Simulation summary

PBEsol predicts that L12 Pt3Zn has a direction-averaged CLTE at room temperature of 9.866 ppm/°C, an average Grüneisen parameter at room temperature of 2.603, a heat capacity at room temperature under constant pressure of 100.88 J/(mol K) and an absolute entropy at 298.15 K of 160.96 J/(mol K).